{"formula": "NiAg₄Cu₂", "sg": "I4/mmm", "xc": "SevenNet-0 (machine-learned potential)", "volume of the unit cell [Å³]": 231.6, "number of atoms in the cell": 14}
{"formula": "HfSi₆C₇", "sg": "Imm2", "xc": "GFN1-xTB (tight binding)", "unit cell volume (Z = 2) [Å³]": 333.1}
{"formula": "WMoGe4", "sg": "P4/mmm", "xc": "r2SCAN", "unit cell volume [Å³]": 90.30, "number of formula units Z": 1, "volume per atom [Å³]": 15.05}
{"formula": "Pd₁₂Sn₃Ge", "sg": "P4/mmm", "xc": "r2SCAN", "unit cell volume [Å³]": 251.4, "number of atoms in the cell": 16, "volume per atom [Å³]": 15.71}